DFT results

Task: estimate the r2SCAN+rVV10 result for RbSnCl2F (P2_1/m).
Answer: Bader partial charge averaged over Rb sites 0.88 e, Bader partial charge averaged over Sn sites 1.37 e, Bader partial charge averaged over Cl sites -0.73 e and Bader partial charge averaged over F sites -0.80 e

Task: estimate the r²SCAN result for Pt5AuZn2 (Pbam).
Answer: Bader partial charge averaged over Pt sites -0.28 e, Bader partial charge averaged over Au sites -0.19 e and Bader partial charge averaged over Zn sites 0.80 e